Computed values

Crystal & Space group & Functional & Remark & Result \\
\hline
As2 Cs1 Na5 & Immm, #71 & DFT-PBEsol & - & conventional cell volume 519.3 Å³; number of formula units Z 2 \\
F27 Ti7 & C2/m, #12 & r2SCAN+U & - & unit cell volume (68 atoms) 992.8 Å³ \\
C1 O1 S2 Sc4 & P2/m, #10 & DFT-r2SCAN & - & conventional cell volume 117.4 Å³; number of atoms in the cell 8 \\
Pt12 Ta1 V3 & Fmm2, #42 & DFT-r2SCAN & - & cell volume V (Z = 4) 954.6 Å³; volume per atom 14.92 Å³ \\
S1 Te1 Ti1 & P3m1, #156 & r2SCAN+rVV10 & - & volume of the conventional unit cell (6 atoms) 143.4 Å³; volume per atom 23.90 Å³ \\
orthorhombic indium monosulfide & - & r2SCAN+D3(BJ)-ATM & - & unit-cell volume 192.2 Å³; number of formula units Z 4 \\
BaAuO4 & P-1 & DFT-PBEsol & doubtful: it relaxed to a cell whose proportions differ from the given one's by over 8% & conventional cell volume 190.1 Å³; number of formula units Z 2 \\
O9 Os2 Rb2 & P1, #1 & DFT-r2SCAN & - & cell volume V (Z = 1) 227.4 Å³ \\
Tm3Ni6Al2 & Im-3m & DFT-r2SCAN & - & unit cell volume 675.4 Å³; number of formula units Z 4; volume per atom 15.35 Å³ \\
As5 B4 Sb1 & R3m, #160 & DFT-r2SCAN & - & cell volume (hexagonal axes, 30 atoms) 492.5 Å³ \\
N3 V1 Zr2 & P-3m1, #164 & PET-OMAD-S (machine-learned potential) & - & cell volume V 63.85 Å³; number of formula units Z 1; volume per atom 10.64 Å³ \\
kesterite-type CZGSe & - & DFT-HSE06 & - & cell volume 354.2 Å³; number of atoms in the cell 16 \\
Cu3 In1 S2 & C2/m, #12 & PET-OMat-S (machine-learned potential) & - & unit cell volume (Z = 4) 433.5 Å³; volume per atom 18.06 Å³ \\
C2 Ta1 Ti3 Tl2 & P3m1, #156 & MACE-MPA-0 (machine-learned potential) & - & conventional cell volume 126.4 Å³; number of formula units Z 1 \\
Cl2 F1 La1 & Cmcm, #63 & rVV10 & - & unit cell volume 384.1 Å³; number of formula units Z 4; volume per atom 24.00 Å³ \\
Ba2 O6 Sn1 Ta1 & P4/mmm, #123 & SevenNet-l3i5 (machine-learned potential) & - & volume of the conventional unit cell 154.3 Å³; number of atoms in the cell 10; volume per atom 15.43 Å³ \\
SrZnO2 & Pnma & DFT-r2SCAN & - & conventional cell volume (16 atoms) 219.8 Å³ \\
G-phase Ti6Co7Al16 & - & DFT-r2SCAN & - & unit cell volume 1596 Å³; number of formula units Z 4 \\
Suzuki-type Li6MgBr8 & - & DFT-r2SCAN & - & unit cell volume (Z = 4) 1324 Å³; volume per atom 22.06 Å³ \\
Gd3 N1 O5 Zr1 & Cmc2_1, #36 & DFT-HSE06 & - & volume of the conventional unit cell (40 atoms) 596.4 Å³ \\
Ba5 Fe2 O14 V3 & P-3m1, #164 & PBE+U & - & cell volume V 356.2 Å³; number of atoms in the cell 24 \\
In2 La1 Ni4 Sc1 & P-6m2, #187 & r2SCAN+rVV10+SOC & - & unit cell volume 139.6 Å³; number of atoms in the cell 8; volume per atom 17.45 Å³ \\
C2 Ta1 V1 & R-3m, #166 & DFT (LDA) & - & unit cell volume (hexagonal axes, 12 atoms) 116.5 Å³ \\
Mn2PtPdNi4 & Pmmm & DFT-PBEsol & - & unit cell volume (Z = 1) 96.38 Å³ \\